Simulation summary

FeGeSbO6 [P-31c, no. 163] by r2SCAN+U → mean Bader basin volume (Fe) 8.0 Å³, mean Bader basin volume (Ge) 6.0 Å³, mean Bader basin volume (Sb) 8.8 Å³, mean Bader basin volume (O) 11.9 Å³